Calculated properties

HSE06 + spin-orbit coupling gives Rb$_2$PtTe$_2$ (space group Immm, orthorhombic) a undoped Seebeck coefficient with scattering by density of states (900 K) of -520 μV/K.
r2SCAN+U gives Cs$_2$WBrF$_6$ (space group C2/m, monoclinic) a mean Bader charge (Cs) of 0.91 e, a mean Bader charge (W) of 3.18 e, a mean Bader charge (Br) of -0.82 e and a mean Bader charge (F) of -0.70 e.
r2SCAN meta-GGA gives CuZn$_7$Be$_7$InS$_{16}$ (space group R3m, rhombohedral) a volume of 18 Å³ per atom.
r2SCAN+rVV10 shifted to the HSE06 gap predicts that Cu$_2$CdSnTe$_3$S (space group Cm, monoclinic) has a refractive index at long wavelengths of 3.35, an electronic permittivity of 11.2, a refractive index at 589 nm of 3.07, a birefringence at long wavelengths of 0.281, a birefringence at 589 nm of 0.179 and an onset of direct absorption at 1 per μm of 0.80 eV.
r2SCAN meta-GGA gives SrLaAlO$_4$ (space group I4mm, tetragonal) a lattice thermal conductivity along a at 300 K by the Boltzmann equation in r2SCAN of 10.06 W/(m K), a lattice thermal conductivity along b at 300 K by the Boltzmann equation in r2SCAN of 10.06 W/(m K), a lattice thermal conductivity along c at 300 K by the Boltzmann equation in r2SCAN of 8.19 W/(m K), a free path beyond which half of the heat is carried at 300 K by the Boltzmann equation in r2SCAN of 53.9 nm, a mean lattice thermal conductivity with one isotope of each element at 300 K by the Boltzmann equation in r2SCAN of 9.45 W/(m K) and a share of the heat-carrying phonons' scattering that is by four-phonon collisions at 300 K by the Boltzmann equation in r2SCAN of 5.8 %. In experiments on SrLaAlO4 (I4/mmm), the thermal conductivity is 6.1 W/(m K) (single crystal, Yb-doped laser crystal).
revPBE+D3 gives 312 MAX phase Ti$_3$GeC$_2$ an energy of formation of -0.9 eV per atom.
r2SCAN with HSE06 band edges predicts that a vanadium atom occupying a Nb lattice site in monoclinic AlNbO$_4$ (remark: Its formation energy is below zero at every Fermi level, so either the crystal takes up this defect in bulk, or a competing phase that would limit it isn't listed) has a zero phonon line (hole capture at charge -1) of 3.25 eV, a relaxation energy (hole capture at charge -1) of 0.92 eV, a mean phonon energy (hole capture at charge -1) of 88 meV, a lower bound on the Huang Rhys factor (hole capture at charge -1) of 10.5, a classical barrier to nonradiative capture (hole capture at charge -1) of 1.48 eV and an emission peak if radiative (hole capture at charge -1) of 2.33 eV.
r2SCAN+U+rVV10 predicts that TiBrCl (space group Pmn21) has a theoretical layer band gap of 2.14 eV and a theoretical layer least direct gap of 2.22 eV.